First-principles data

Cu8Al (space group I4/mmm) by r²SCAN -> cell volume 211.0 Å³, number of atoms in the cell 18
In1 Te1 (space group C2/m, #12) by PBE+D3(BJ) -> cell volume (8 atoms) 241.9 Å³
Cu1 O1 (space group P4₂/mmc, #131) by r2SCAN+D4 -> cell volume (Z = 2) 42.52 Å³
TaCu3 (space group P4/mmm) by rSCAN -> cell volume (4 atoms) 52.73 Å³
CuIn5Se8 (space group P-4) by r²SCAN -> cell volume 393.0 Å³, number of atoms in the cell 14, volume per atom 28.07 Å³
C3 Y2 Zr1 (space group C2/m, #12) by BEEF-vdW -> cell volume (12 atoms) 182.4 Å³
As1 Sc4 Se1 Te2 (space group I4/mmm, #139) by SOGGA -> cell volume (Z = 2) 353.8 Å³
As8 Fe5 La4 (space group Amm2, #38) by PBE -> cell volume (34 atoms) 661.6 Å³